Calculated properties

r2SCAN predicts that ordered Al0.5Ga0.5N (Pmc2_1, orthorhombic) has a lowest optical phonon frequency at Γ (imaginary shown as negative) of 136.7 cm⁻¹, an average linear thermal expansion coefficient at 300 K of 3.197 ×10⁻⁶ K⁻¹, a Grüneisen γ(300 K) of 0.797, a heat capacity at constant pressure (300 K) of 32.46 J/(mol K) and an absolute entropy at 298.15 K of 25.70 J/(mol K).
r²SCAN+rVV10 gives BaSr2Sb2 (P-3m1, trigonal) a constant-volume heat capacity (Cv, 50 K) of 73.0 J/(mol K), a constant-volume heat capacity (Cv, 100 K) of 106.5 J/(mol K), a constant-volume heat capacity (Cv, 200 K) of 119.5 J/(mol K), a constant-volume heat capacity (Cv, 298 K) of 122.5 J/(mol K), a constant-volume heat capacity (Cv, 600 K) of 124.0 J/(mol K) and a constant-volume heat capacity (Cv, 1000 K) of 124.5 J/(mol K).
PBEsol+DMFT gives Sc4MoAl3 (I4/mmm) a linear specific heat coefficient γ of 7.848 mJ/(mol K²).
r²SCAN+rVV10 gives MnTa3Se8 (Imm2, orthorhombic) an energy above hull (E_hull) of 47 meV/atom, a cohesive energy Ec of 5.01 eV/atom, a Fermi-level density of states of 0.36 per eV per atom, a bare electronic specific heat coefficient γ of 10.2 mJ/(mol K²), a ρ of 7.82 g/cc and a formation energy per atom including spin-orbit coupling of -0.830 eV/atom.